First-principles data

At the r²SCAN level, Ba2Be2PuO6 (space group R-3m) shows an electron effective mass in the ab plane of 8.3 m_e and an electron effective mass me* along the c direction of 5.5 m_e. According to r²SCAN, RbAgO (space group I4/mmm, No. 139) has a cv at 298 K of 0.323 kJ/(kg K). At the r²SCAN level, Ba₂YbBiO₆ (space group R-3, No. 148) shows a Bi–O nearest-neighbor distance of 2.10 Å, an Yb–O nearest-neighbor distance of 2.19 Å and a Ba–O nearest-neighbor distance of 2.79 Å. At the r2SCAN+rVV10 shifted to the HSE06 gap level, SrLaAgS₃ (space group Pnma, No. 62) shows an index of refraction along a at a wavelength of 589 nm of 2.55, a refractive index along the b axis at 589 nm of 2.59 and an index of refraction for c-polarized light (589 nm) of 2.54.